First-principles data

r2SCAN meta-GGA run on BaSr2F7 (space group No. 12) finished: distance to the valence top of the other spin = 0.15 eV